Calculated properties

compound & space group & functional & result \\
\hline
Cs2YbP2O7 & Cm, No. 8 & r2SCAN & effective mass of electrons along the ab-plane normal 0.43 m0; electron effective mass m_e* along the b direction 0.50 m0; electron effective mass m_e* along the a direction 0.52 m0 \\
K4Ac3US8 & R-3m & r2SCAN+rVV10 & effective mass of conduction electrons within the a–b plane 0.57 m0; electron effective mass along c 0.82 m0 \\
Mg7NiO8 & P4/mmm, No. 123 & r2SCAN+U & effective mass of conduction electrons within the a–b plane 2.1 m0 \\
C3H5N5O & P21/c, No. 14 & r2SCAN+rVV10 & electron effective mass m_e* along the b direction 0.88 m0; electron effective mass m_e* at 15° from c 1.9 m0; m_e* at 15° from the (100) plane normal 5.0 m0 \\
CsRbFe2Br8 & P-1 & r2SCAN+U+rVV10 & electron effective mass m_e* along the a direction 13 m0 \\
NaAlP2O7 & P21/c & r2SCAN & effective electron mass at 5° to the a direction 0.49 m0; electron effective mass perpendicular to that direction 0.52 m0 \\
LiAg2PS4 & I-4, No. 82 & r2SCAN & effective mass of conduction electrons within the a–b plane 0.33 m0; electron effective mass along c 0.45 m0 \\
Y(HSeO3)(SeO3)·2H2O & P212121, No. 19 & r2SCAN+rVV10 & electron effective mass m_e* along the b direction 4.7 m0; electron effective mass m_e* along the a direction 6.0 m0; electron effective mass along c 6.8 m0 \\
RbPdPSe4 & I4/mcm, No. 140 & r2SCAN+rVV10 & effective mass of conduction electrons within the a–b plane 0.83 m0; electron effective mass along c 0.36 m0 \\
CuMg2GaSe4 & I-42m, No. 121 & r2SCAN & effective mass of conduction electrons within the a–b plane 0.18 m0; electron effective mass along c 0.19 m0 \\
C13H11ClN2O7 & P-1, No. 2 & r2SCAN+rVV10 & effective electron mass at 17° to the a direction 5.6 m0; electron effective mass m_e* (8° off the b-axis) 18 m0; electron effective mass at 3° from the normal to the ab plane 32 m0 \\
thallic iodate (Tl(IO3)3) & R-3, No. 148 & r2SCAN+rVV10 & effective mass of conduction electrons within the a–b plane 1.2 m0; electron effective mass along c 2.6 m0 \\
Mo2O4(P2O7) & Pnma, No. 62 & r2SCAN & electron effective mass m_e* along the b direction 1.4 m0; electron effective mass m_e* along the a direction 9.2 m0 \\
C9H18S2Te & P21, No. 4 & r2SCAN+rVV10 & electron effective mass m_e* along the a direction 1.1 m0; electron effective mass m_e* along the b direction 7.0 m0; effective mass of electrons along the ab-plane normal 23 m0 \\
MgZrNi2Sb2 & I-42d & r2SCAN & effective mass of conduction electrons within the a–b plane 0.52 m0; electron effective mass along c 6.7 m0 \\
Rb3BiPu2O9 & P3m1, No. 156 & r2SCAN & effective mass of conduction electrons within the a–b plane 5.6 m0; electron effective mass along c 6.9 m0 \\